DFT results

## monoclinic AgZnPO$_4$ (silver zinc phosphate) (space group P2$_1$/c)
r2SCAN results
highest polar LO phonon frequency: 1108 cm⁻¹

## monoclinic SnPO$_3$F (tin(II) monofluorophosphate) (space group P2$_1$/c)
r²SCAN and r²SCAN+rVV10 results
highest polar LO phonon frequency: 1211 cm⁻¹

## trigonal Mg$_2$CdO$_3$ (space group P$\bar{3}$m1)
r2SCAN results
highest polar LO phonon frequency: 647 cm⁻¹

## MgSnSb2 (space group I-42d)
r²SCAN and r²SCAN+rVV10 results
highest polar LO phonon frequency: 266 cm⁻¹

## orthorhombic Al$_2$SnO$_4$ (space group Ama2)
r2SCAN results
highest polar LO phonon frequency: 994 cm⁻¹

## orthorhombic Ca$_3$BCNCl$_2$ (space group Pnma)
r2SCAN results
highest polar LO phonon frequency: 1626 cm⁻¹

## tetragonal Na$_2$CdSnS$_4$ (space group I$\bar{4}$)
r²SCAN and r²SCAN+rVV10 results
highest polar LO phonon frequency: 382 cm⁻¹

## BiSc2IrO8 (space group Cmmm)
r²SCAN and HSE06 results
highest polar LO phonon frequency: 768 cm⁻¹

## monoclinic Sr$_2$PtIrO$_6$ (space group C2/m)
r²SCAN and HSE06 results
highest polar LO phonon frequency: 719 cm⁻¹

## orthorhombic Ba$_3$Sb$_2$O (space group Pbam)
r²SCAN and r²SCAN+rVV10 results
highest polar LO phonon frequency: 296 cm⁻¹

## monoclinic La$_2$MnTiS$_6$ (space group P2$_1$/c)
r²SCAN and HSE06 results
highest polar LO phonon frequency: 392 cm⁻¹

## rhombohedral Sr$_6$YRh(BO$_3$)$_6$ (space group R$\bar{3}$)
r2SCAN results
highest polar LO phonon frequency: 1349 cm⁻¹

## wurtzite-kesterite Ag$_2$ZnSiS$_4$
r2SCAN results
highest polar LO phonon frequency: 534 cm⁻¹

## rutile zinc fluoride (space group P4$_2$/mnm)
r2SCAN results
highest polar LO phonon frequency: 506 cm⁻¹

## orthorhombic CaAg$_2$SnSe$_4$ (space group I222)
r²SCAN and r²SCAN+rVV10 results
highest polar LO phonon frequency: 253 cm⁻¹

## thallium hexachloroplatinate (space group Fm-3m)
r²SCAN and r²SCAN+rVV10 results
highest polar LO phonon frequency: 341 cm⁻¹

## trigonal BaMg$_5$Bi$_4$ (space group P$\bar{3}$m1)
r²SCAN and r²SCAN+rVV10 results
highest polar LO phonon frequency: 242 cm⁻¹

## orthorhombic SrAlB$_3$O$_7$ (space group Cmme)
r2SCAN results
highest polar LO phonon frequency: 1383 cm⁻¹

## tetragonal Ca$_2$CuO$_2$Cl$_2$ (calcium copper oxychloride) (space group I4/mmm)
r²SCAN and HSE06 results
highest polar LO phonon frequency: 684 cm⁻¹

## monoclinic Gd$_2$Cl$_3$ (gadolinium sesquichloride) (space group C2/m)
r²SCAN+rVV10 and HSE06 results
highest polar LO phonon frequency: 244 cm⁻¹

## rhombohedral Ba$_3$Sc$_4$O$_9$ (space group R$\bar{3}$)
r2SCAN results
highest polar LO phonon frequency: 724 cm⁻¹

## Ca4Al6CrO16 (space group I-4)
r2SCAN results
highest polar LO phonon frequency: 986 cm⁻¹

## tetragonal LaYCu$_2$O$_2$S$_2$ (space group P4mm)
r2SCAN results
highest polar LO phonon frequency: 578 cm⁻¹

## triclinic SrCaFe(PO$_4$)$_2$ (space group P$\bar{1}$)
r²SCAN+U and HSE06 results
highest polar LO phonon frequency: 1160 cm⁻¹